DFT results

La3PtGa10 (Pmmm) by DFT-r2SCAN => Ga 4s orbital occupancy per atom 1.0, occupied Ga 4s band center relative to the Fermi level -6.87 eV, Ga 4p orbital occupancy per atom 2.1, occupied Ga 4p band center relative to the Fermi level -3.13 eV
YF3 (P63/mmc) by DFT-r2SCAN => Y 4d orbital occupancy per atom 0.9, occupied Y 4d band centre relative to the VBM -2.73 eV, F 2p orbital occupancy per atom 5.6, occupied F 2p band centre relative to the VBM -1.82 eV
La3NiRh6Pt2 (R-3m) by DFT-r2SCAN => Rh 4d orbital occupancy per atom 8.2, occupied Rh 4d band center relative to the Fermi level -2.35 eV, Pt 5d orbital occupancy per atom 8.9, occupied Pt 5d band center relative to the Fermi level -3.26 eV
Pt2Mg3Sr (C2/m) by DFT-r2SCAN => Pt 5d orbital occupancy per atom 9.5, occupied Pt 5d band center relative to the Fermi level -3.16 eV
Y2Pd4Ga3Al (P-4m2) by DFT-r2SCAN => Y 4d orbital occupancy per atom 1.9, occupied Y 4d band center relative to the Fermi level -2.45 eV, Pd 4d orbital occupancy per atom 9.2, occupied Pd 4d band center relative to the Fermi level -3.68 eV, Ga 4s orbital occupancy per atom 1.2, occupied Ga 4s band center relative to the Fermi level -6.87 eV
CrMn3Na3S8 (R-3m) by DFT-r2SCAN => Mn 3d orbital occupancy per atom 5.2, occupied Mn 3d band center relative to the Fermi level -3.76 eV, Cr 3d orbital occupancy per atom 4.7, occupied Cr 3d band center relative to the Fermi level -2.51 eV, S 3p orbital occupancy per atom 4.9, occupied S 3p band center relative to the Fermi level -3.31 eV
Sc3SiN (Cmcm) by DFT-r2SCAN => Sc 3d orbital occupancy per atom 1.8, occupied Sc 3d band center relative to the Fermi level -2.11 eV, Si 3p orbital occupancy per atom 3.3, occupied Si 3p band center relative to the Fermi level -2.53 eV, N 2p orbital occupancy per atom 4.2, occupied N 2p band center relative to the Fermi level -4.09 eV
HgH2P4O12 (P21/c) by DFT-r2SCAN => Hg 5d orbital occupancy per atom 9.9, occupied Hg 5d band centre relative to the VBM -3.71 eV, H 1s orbital occupancy per atom 0.4, occupied H 1s band centre relative to the VBM -8.15 eV, P 3p orbital occupancy per atom 1.1, occupied P 3p band centre relative to the VBM -6.06 eV